Computed values

Crystal & Space group & Functional & Result \\
\hline
Zr$_2$N & P4$_2$/mnm & MS-PBEl & conventional cell volume 96.97 Å³; number of atoms in the cell 6 \\
CaSc$_2$SnO$_6$ & R-3 & SevenNet-l3i5 (machine-learned potential) & conventional cell volume (hexagonal axes, Z = 3) 407.7 Å³; volume per atom 13.59 Å³ \\
rock-salt LiCl & Fm-3m & PET-OMat-S (machine-learned potential) & unit-cell volume (8 atoms) 136.0 Å³ \\
hexagonal magnesium diboride & - & r2SCAN meta-GGA & unit cell volume 28.65 Å³; number of formula units Z 1 \\
IrSiTe$_3$ & R-3 & vdW-DF3-opt2 & conventional cell volume (hexagonal axes) 784.5 Å³; number of atoms in the cell 30 \\
Y$_2$OsNiGe$_4$ & Amm2 & DFT (PBEsol) & volume of the unit cell 291.3 Å³; number of formula units Z 2 \\
high-temperature tetragonal niobium oxide phosphate & - & DFT (PBEsol) & unit cell volume 169.3 Å³; number of atoms in the cell 14 \\
HfTi3N4 & Pm-3m & GFN1-xTB (tight binding) & volume of the conventional unit cell 74.88 Å³; number of atoms in the cell 8; volume per atom 9.360 Å³ \\